Simulation summary

Q: What does MS2 give for rock salt ErAs?
A: The unit cell volume is 187.7 Å³, the number of atoms in the cell is 8 and the volume per atom is 23.46 Å³.

Q: What does PBEsol give for Na3TaSeS3 [Cm]?
A: The cell volume V (Z = 2) is 460.8 Å³.

Q: What does r2SCAN give for K3InNp2O9 [P-3m1]?
A: The unit cell volume is 222.3 Å³, the number of formula units Z is 1 and the volume per atom is 14.82 Å³.

Task: estimate the PBEsol result for Na3Ba2SrAsSb2 [Amm2].
Answer: volume of the unit cell 571.6 Å³, number of atoms in the cell 18 and volume per atom 31.75 Å³

Q: What does PET-OMat-S (machine-learned potential) give for CaLaCeZn [I4/mmm]?
A: The unit cell volume (Z = 4) is 518.7 Å³.

Task: estimate the r2SCAN result for MgZr2In [I4/mmm].
Answer: volume of the conventional unit cell 174.6 Å³, number of atoms in the cell 8 and volume per atom 21.83 Å³

Q: What does r2SCAN give for Zr5Al3C2 [Cmcm]?
A: The volume of the unit cell (Z = 4) is 692.0 Å³ and the volume per atom is 17.30 Å³.

Task: estimate the r2SCAN result for Ti2HgN [P63/mmc].
Answer: cell volume V 113.3 Å³ and number of atoms in the cell 8